r2SCAN+SOC gives YSc2In3Se6 in C2/m (remark: The undoped crystal's own electrons and holes change the coefficient by 10 μV/K or more up to 10¹⁸ per cm³ at 600 K and up to 10¹⁹ at 900 K, and the second set's often at heavier doping and lower temperature too. Those values hang on the gap, and on giving electrons and holes the same relaxation time. r2SCAN usually makes a gap too narrow) a undoped conductivity over relaxation time (third, 300 K) of 0.00034 ×10¹⁸ per Ω m s, a undoped conductivity over relaxation time (third, 600 K) of 0.079 ×10¹⁸ per Ω m s and a undoped conductivity over relaxation time (third, 900 K) of 0.58 ×10¹⁸ per Ω m s.
r²SCAN predicts that monoclinic Zn₂Cu₅Ni₂ in Cm has an interband ε2 (3 eV) of 8.5 and an interband ε2 (5 eV) of 7.1.
r²SCAN predicts that rhombohedral Pt₇Pd₂Ca₂Sr in R3̄m has a colour CIELAB (L*) of 84, a colour CIELAB (a*) of -2, a colour CIELAB (b*) of 6 and a colour CIELAB (C*) of 7.
r2SCAN+rVV10 gives monoclinic Cs₂GeSe₃ in C2/m an elastic constant (C46) of 0.5 GPa.
r2SCAN+rVV10 gives triclinic C₉H₁₃NO₁₀ in P1̄ a field gradient Vzz (N) of 1.86 ×10²¹ V/m², a field gradient's asymmetry (N) of 0.16, a quadrupole coupling size (N) of 0.921 MHz and a highest NQR line (N) of 0.728 MHz.
GGA-PBEsol predicts that the (110) surface of cubic Ni₂ScSb in Fm3̄m (8.7 Å film) has a work function of 3.80 eV.
r²SCAN predicts that trigonal ZrPt₂O₆ in P3̄1m has a bulk modulus of 223 GPa.
DFT-LDA predicts that Mg3Cd5C4 in P-43m has a computed band gap of 0.00 eV.
r2SCAN+rVV10 predicts that tetragonal TaSiTe in P4/nmm has a density of states within about 0.4 eV of the Fermi level of 0.412 states/eV per atom.
PET-MAD-S 1.6 (machine-learned potential) gives trigonal Zn₆Cd₂S₅Te₃ in P3m1 a lowest optical phonon at the zone centre (negative if imaginary) of 20.80 cm⁻¹.
GGA-PBEsol gives Ni2Pd in I4/mmm a resistivity at 300 K of 2.8 μΩ cm.
r²SCAN predicts that the (101̄) surface of monoclinic In₅Bi₃S₁₂ in C2/m (terminated by S over S and In) has a filled surface states above valence top of 0.68 eV, an empty surface states below conduction bottom of 0.39 eV and a tensile surface stress averaged over directions of 0.2 N/m.
r2SCAN+rVV10 predicts that tetragonal cesium perbromate (CsBrO₄) in I4₁/amd has an energy of formation of -0.49 eV per atom.
r2SCAN+rVV10 predicts that orthorhombic Cs₆TeBr₄ in Cmcm has an energy of formation of -1.78 eV per atom.
r2SCAN shifted to the HSE06 gap predicts that monoclinic lutetium hafnate (Lu₂Hf₂O₇) in C2/m has an onset of direct absorption at 1 per μm of 6.14 eV, a computed onset above band gap of 0.37 eV, an onset of direct absorption at 10 per μm of 7.10 eV, a direct absorption at 589 nm of 0.00 per μm and an efficiency of an ideal solar cell 0.5 μm thick by direct absorption of 0.0 %.
GGA-PBEsol predicts that Cr2Co3Sn2 in R3m has a volume of 14.0 Å³ per atom.